DFT results

At the r2SCAN level, ZnPd₂₃Sb₁₂Te₁₂ (R3) shows a unit cell volume (hexagonal axes, 144 atoms) of 3073 Å³.

According to r2SCAN, AlNi₂Sr (P6₃/mmc) has a unit cell volume (Z = 2) of 157.8 Å³.

According to MACE-MPA-0 (machine-learned potential), Hf₃LiO₆ (Cm) has a unit cell volume of 248.8 Å³, a number of atoms in the cell of 20 and a volume per atom of 12.44 Å³.

According to LAK, RbK3Si4 (P-43n) has a unit cell volume of 2040 Å³ and a number of atoms in the cell of 64.

According to MACE-MPA-0 (machine-learned potential), PdZrSr₂O₆ (Fm3̄m) has a unit cell volume (40 atoms) of 542.3 Å³.

According to SevenNet-l3i5 (machine-learned potential), GaB₃As₂Sb₂ (P3m1) has a unit cell volume (8 atoms) of 143.5 Å³ and a volume per atom of 17.94 Å³.

At the r2SCAN level, BaCu3NbO5 (P2221) shows a unit cell volume (Z = 2) of 294.6 Å³ and a volume per atom of 14.73 Å³.

At the PET-OMat-S (machine-learned potential) level, Cu₂BeSiTe₄ (I4̄) shows a unit cell volume (Z = 2) of 407.1 Å³.

At the PBEsol level, Nb₂CN (Imma) shows a unit cell volume (Z = 8) of 345.1 Å³.

At the MACE-MPA-0 (machine-learned potential) level, Fe4GaSn2Ge (I4mm) shows a unit cell volume of 455.3 Å³, a number of formula units Z of 4 and a volume per atom of 14.23 Å³.

According to MACE-MPA-0 (machine-learned potential), Zn₄TeS₃ (P4̄3m) has a unit cell volume of 180.6 Å³ and a number of formula units Z of 1.

At the r2SCAN level, Fe₄MoTa (P3̄m1) shows a unit cell volume (Z = 2) of 159.0 Å³ and a volume per atom of 13.25 Å³.

According to r2SCAN, ThAgSn2 (I4/mmm) has a unit cell volume (16 atoms) of 407.4 Å³ and a volume per atom of 25.46 Å³.

At the r2SCAN level, ZrMg₂O₄ (P4₁22) shows a unit cell volume of 330.4 Å³ and a number of formula units Z of 4.

At the OFR2 level, ScCdPS (R3m) shows a unit cell volume (hexagonal axes, 12 atoms) of 302.1 Å³ and a volume per atom of 25.17 Å³.

According to PBEsol, Bi₂TaHf₃As₂ (P3m1) has a unit cell volume of 171.3 Å³ and a number of atoms in the cell of 8.

At the LDA level, C15 Zn₂Zr (Fd3̄m) shows a unit cell volume of 371.1 Å³, a number of formula units Z of 8 and a volume per atom of 15.46 Å³.

According to PW91, RuFe (Pm3̄m) has a unit cell volume of 25.77 Å³ and a number of formula units Z of 1.

According to PET-OMat-S (machine-learned potential), ordered Ga₀.₆Al₀.₄P₀.₂As₀.₈ (Cm) has a unit cell volume (20 atoms) of 461.8 Å³.

According to r2SCAN, HfCoPtIn (F-43m) has a unit cell volume of 268.0 Å³ and a number of atoms in the cell of 16.

According to rev-vdW-DF2, 1T-TaTe₂ (P3̄m1) has a unit cell volume (3 atoms) of 84.07 Å³ and a volume per atom of 28.02 Å³.

According to r2SCAN, MoCrCa₂O₈ (I4̄m2) (remark: doubtful) has a unit cell volume of 345.2 Å³ and a number of atoms in the cell of 24.

At the r2SCAN level, AlInPSb (P3m1) shows a unit cell volume of 110.0 Å³ and a number of formula units Z of 1.

According to PET-OMat-S+D3(BJ) (machine-learned potential), NbO₂F (Cc) has a unit cell volume (16 atoms) of 236.7 Å³ and a volume per atom of 14.79 Å³.